Formula & Space group & Method & Remark & ΔE vs. I4/m order [meV/atom] \\
\hline
Sr$_2$HfSnO$_6$ & P4/mbm & PBE0 & doubtful: it includes the strain energy of another functional's geometry & 7.833 \\